r²SCAN run on Sr2VO4(OH) [No. 14] finished: E_form = -2.81 eV/atom
r2SCAN+D4 run on AgCN [R3m] finished: E_form = 0.48 eV/atom; vs measured: formation enthalpy 146 kJ/mol (298 K)